{"formula": "Ca2Pd4Sn3", "sg": "Cmce", "xc": "r2SCAN meta-GGA", "cell volume (36 atoms) [Å³]": 746.6}
{"formula": "Bi2InSe6Tl3", "sg": "C2/m", "xc": "r²SCAN+rVV10", "cell volume (24 atoms) [Å³]": 685.4}
{"formula": "BiLu12O28Sb3", "sg": "C2/m", "xc": "r²SCANh", "cell volume [Å³]": 1117, "number of atoms in the cell": 88}
{"formula": "Sb2Se2Te", "sg": "R3m", "xc": "SevenNet-0+D3(BJ) (machine-learned potential)", "cell volume (hexagonal axes, Z = 3) [Å³]": 422.6}